compound	symmetry	method	result	lab value
Mg2SnO4	Pbam	r2SCAN	energy above hull 43 meV/atom; cohesive energy 5.05 eV/atom; density 4.95 g/cm³; formation energy with spin-orbit coupling -2.464 eV/atom	Mg2SnO4 (Fd-3m): density 4.74 g/cm³
GaRaSiH	P3m1	r2SCAN	energy above hull 16 meV/atom; cohesive energy 3.25 eV/atom; density 6.09 g/cm³; formation energy with spin-orbit coupling -0.429 eV/atom	-
C14H8O2	P2_1/c	r2SCAN+rVV10	energy above hull 253 meV/atom; cohesive energy 5.58 eV/atom; density 1.58 g/cm³	-
Ta4NpO12	I4/mmm	r2SCAN	energy above hull 52 meV/atom; cohesive energy 7.28 eV/atom; density 8.23 g/cm³; formation energy with spin-orbit coupling -3.140 eV/atom	-
C17H13IN2O2Pd	P-1	r2SCAN+rVV10	energy above hull 220 meV/atom; cohesive energy 5.17 eV/atom; density 2.16 g/cm³; formation energy with spin-orbit coupling -0.101 eV/atom	-
Li3La2CeS6	C2/m	r2SCAN	energy above hull 56 meV/atom; cohesive energy 4.93 eV/atom; density 3.79 g/cm³	-
FeRaAtO6	P312	r2SCAN+U	energy above hull 40 meV/atom; density 6.52 g/cm³; formation energy with spin-orbit coupling -1.302 eV/atom	-
olivine-type GaYCaO4	-	r2SCAN	energy above hull 0.0 meV/atom; cohesive energy 6.02 eV/atom; density 4.43 g/cm³	-
PdS2	C2/m	r2SCAN+rVV10	energy above hull 57 meV/atom; cohesive energy 3.82 eV/atom; density 5.02 g/cm³	PdS2 (Pbca): density 4.75 g/cm³
BiRbGeO4	P2_1/m	r2SCAN	energy above hull 25 meV/atom; cohesive energy 4.28 eV/atom; density 5.41 g/cm³; formation energy with spin-orbit coupling -1.606 eV/atom	-
Cs2MgFeC6N6	Fm-3m	r2SCAN	energy above hull 0.0 meV/atom; cohesive energy 5.55 eV/atom; density 2.98 g/cm³	-
C3H6NNaO4	P2_1/c	r2SCAN+rVV10	energy above hull 217 meV/atom; cohesive energy 4.39 eV/atom; density 1.87 g/cm³	-
ScCuF5	C2/c	r2SCAN+U	energy above hull 31 meV/atom; density 3.76 g/cm³	-
OsCuF7	Imma	r2SCAN+U	energy above hull 4 meV/atom; density 4.71 g/cm³; formation energy with spin-orbit coupling -1.961 eV/atom	-
Pu2LiRbSe4	Cmcm	r2SCAN+rVV10	energy above hull 0.0 meV/atom; cohesive energy 4.36 eV/atom; density 6.64 g/cm³; formation energy with spin-orbit coupling -1.756 eV/atom	-
Ru2Ba5O9Br2	P6_3/mmc	r2SCAN	energy above hull 0.0 meV/atom; cohesive energy 5.19 eV/atom; density 5.19 g/cm³	-